First-principles data

Cu$_3$La$_2$Ni$_2$O$_8$ (I4/mmm, No. 139) was studied in r²SCAN, where its conventional cell volume (Z = 2) equals 342.9 Å³. Within GGA-PBEsol, Sc4SnGeSe2 (P2/m) is found to have a conventional cell volume of 168.9 Å³ and a number of atoms in the cell of 8. rock-salt ScP (Fm-3m) was studied in r²SCAN, where its conventional cell volume (Z = 4) equals 150.9 Å³. Within r²SCAN, half-Heusler NiSiTi is found to have a conventional cell volume of 170.2 Å³ and a number of atoms in the cell of 12.